First-principles data

monoclinic ZrO₂, Sc_Zr–Cl_O center
functional: HSE06
binding energy Eb (positive = bound) for EF = Ev + Eg/2: 0.71 eV
binding energy Eb (positive = bound) for n-type limit, EF = Ec: 0.46 eV
binding energy Eb (positive = bound) for neutral defects: 4.98 eV

Ba4NpZr3O12 in Im-3m
functional: r2SCAN+U
V/N: 15.5 Å³/atom

Au7CuIn2Sb2 in C2/m, neutral Cu interstitial, 24-atom cell, from the pure elements
functional: HSE06
remark: doubtful: it includes the strain energy of another functional's geometry
formation energy: 0.04 eV

C15 Laves phase BaPd₂ in #227
functional: r²SCAN
average Bader charge of Ba: 1.16 e
average Bader charge of Pd: -0.58 e

monoclinic Pt₂AgAu in #10
functional: r²SCAN
lowest ω_opt(Γ) (< 0 if imaginary): 66.32 cm-1

monoclinic Ca₂RhNbO₆ in #14, 600 K
functional: r²SCAN
ω at 50% κph accumulation (100 nm grains): 90 cm-1
ω at 90% κph accumulation (100 nm grains): 312 cm-1

chalcopyrite CuBS₂
functional: HSE06
ε∞: 6.88
index of refraction (n): 2.62
optical birefringence: 0.039
sub-bandgap reflectance: 0.201
electronic polarizability: 8.89 Å³ per formula unit

glaserite-type K3Na(SeO4)2 in P-3m1
functional: r²SCAN
remark: has imaginary modes
wavenumber of the most imaginary phonon mode: -36 cm-1
maximum phonon wavenumber: 963 cm-1
zone-center wavenumber νLO of the highest longitudinal mode: 963 cm-1

Cs2KMo3F12 in R-3m
functional: HSE06
theoretical energy band gap: 3.30 eV

rhombohedral MnTiO₃ in #161
functional: r2SCAN+U shifted to the HSE06 gap
long-wavelength index of refraction: 2.27
ε∞: 5.16
index of refraction at 589 nm: 2.39
zero-frequency electronic birefringence Δn(0): 0.132
refractive-index anisotropy at 589 nm: 0.154
Abbe's number: 13
measured: MnTiO3 (pyrophanite): refractive index 2.48 (at 589 nm, anisotropic crystal); MnTiO3 (pyrophanite, R-3): size of the birefringence 0.27 (at 589 nm)

BaAg2SiSe2S2 in C2, holes
functional: r2SCAN + SOC
Seebeck coefficient (1e+18 cm⁻³ doping, 300 K): 386 uV/K
Seebeck coefficient (1e+19 cm⁻³ doping, 300 K): 198 uV/K
Seebeck coefficient (1e+20 cm⁻³ doping, 300 K): 62 uV/K

Zr6ScGa2N3 in C2/m
functional: HSE06
lowest ω_opt(Γ) (< 0 if imaginary): 35.26 cm-1

orthorhombic RuCuO₄ in #30, Fe_Ru, 1 in every 4 substituted
functional: r2SCAN+rVV10
remark: doubtful: it includes the strain energy of another functional's geometry
ΔE_sub: -0.50 eV

Si(PO4)(OH) in C2/c
functional: r²SCAN
principal component of the electric field gradient at the hydrogen site: 3.80 ×10²¹ V/m²
hydrogen electric field gradient (EFG) asymmetry parameter: 0.16
abs(CQ) for H: 0.262 MHz
highest nuclear quadrupole resonance frequency of hydrogen: 0.207 MHz
principal component of the electric field gradient at the silicon site: 1.39 ×10²¹ V/m²
silicon electric field gradient (EFG) asymmetry parameter: 0.83

orthorhombic Mg₂ZnSe₂S in #36, 600 K
functional: r²SCAN
frequency at which the normalised accumulated lattice thermal conductivity reaches 50%: 42 cm-1
frequency at which the normalised accumulated lattice thermal conductivity reaches 90%: 96 cm-1

orthorhombic Ba₂MgSnS₅ in #36
functional: HSE06
ε∞: 5.21
index of refraction (n): 2.28
optical birefringence: 0.086
sub-bandgap reflectance: 0.153
electronic polarizability: 32.5 Å³ per formula unit

monoclinic Ba₄IrBr₄ in #12
functional: r2SCAN+rVV10
average Bader charge of Ba: 1.32 e
average Bader charge of Ir: -1.99 e
average Bader charge of Br: -0.82 e

Sc2ZrGa9 in P4/mmm
functional: r²SCAN
energy width ΔE of the hyperbolic window: 0.00 eV
⟨ε2^inter⟩ (800–2500 nm): 29

Mo on α-Ga2O3(0001)
functional: r²SCAN
γ_int: 0.33 J/m^2

Ca2LaNi8Pt in R-3m
functional: r²SCAN
average Bader charge of Ca: 1.30 e
average Bader charge of La: 1.42 e
average Bader charge of Ni: -0.34 e
average Bader charge of Pt: -1.30 e

orthorhombic Ba₂CaBi₂ in #36, Te_Bi, 4a (0, 0.18, 0.74)
functional: r2SCAN+rVV10 with HSE06 band edges
charge-state transition level (+/0) referenced to the VBM: 1.34 eV
donor ionization energy (+/0): 0.02 eV

monoclinic La₄BiAsS₂ in #10
functional: r2SCAN+rVV10
V/N: 29.0 Å³/atom

epsilon-Ti₂N in #136
functional: r²SCAN
orientation-averaged linear expansion coefficient α(300 K): 5.7 ppm/K
average linear thermal expansion coefficient between 300 and 1000 K: 7.1 ppm/K
fully quasi-harmonic thermal expansion coefficient at room temperature: 5.9 ppm/K
electronic contribution to the CTE: 0.1 ppm/K
thermodynamic Gruneisen parameter (300 K): 1.38
thermal pressure coefficient γV at room temperature: 3.6 MPa/K

Pt3Au7 in Amm2
functional: optPBE-vdW
theoretical energy band gap: 0.00 eV